Q: What does r2SCAN with HSE06 band edges give for a Ca monovacancy in Mg₂CaN₂ (#164) (in the growth regime where the defect forms most readily) (remark: further charges may be stable)?
A: The formation energy with Fermi level in mid gap is 2.74 eV.

Q: What does HSE06 give for AlPtMoW (#216) (remark: without LO-TO splitting)?
A: The highest zone-center phonon is 298 cm-1.

Task: estimate the r²SCAN result for Sr3NBi (Pm-3m).
Answer: shear modulus (Hill average) 40.22 GPa, Young's modulus (Hill average) 94.21 GPa, elastic constant C11 102.8 GPa, elastic constant C12 20.21 GPa, elastic constant C44 39.52 GPa and Poisson's ratio (Hill average) 0.171

Q: What does PBEsol give for InZnY (#189)?
A: The volume is 21.9 Å³/atom.

Q: What does r²SCAN give for Al₄Co₅Mn (#123)?
A: The volume is 11.4 Å³/atom.

Task: estimate the r²SCAN result for ZnNi₅Sc₆ (#65).
Answer: field gradient Vzz (Zn) -0.56 ×10²¹ V/m², field gradient's asymmetry (Zn) 0.34, quadrupole coupling size (Zn) 1.66 MHz and highest NQR line (Zn) 0.488 MHz

Task: estimate the r²SCAN result for HoAsS (#62) (remark: without LO-TO splitting).
Answer: highest zone-center phonon 271 cm-1

Q: What does r2SCAN+rVV10 give for PtSn(101̄0) grown on ErAs(100)?
A: The work of separation is 1.18 J/m², the shortest distance across is 2.56 Å and the contact potential is 0.44 eV.